formula, space group, method, result
Ge2B2O5, "P1, No. 1", hybrid DFT (HSE06), calculated direct band gap 4.41 eV; calculated band gap with SOC 4.35 eV
Co3OF5, "P-1, No. 2", r2SCAN+U, electron effective mass 11.00 m_0
C2/c YNbO4(010) with an I41/amd HfSiO4(110) overlayer, -, r2SCAN+rVV10 with HSE06 band edges, valence band step from YNbO4 to HfSiO4 -0.22 eV; conduction band step from YNbO4 to HfSiO4 1.89 eV
ordered Ta0.25Nb0.75Mo, "Pmmm, No. 47", DFT (r2SCAN), shear modulus 78.7 GPa; Young's modulus (Y) 212 GPa; Poisson ratio 0.35; theoretical density 10.5 g/cm³; bulk modulus −V(∂P/∂V) 231 GPa; universal anisotropy factor AU 0.71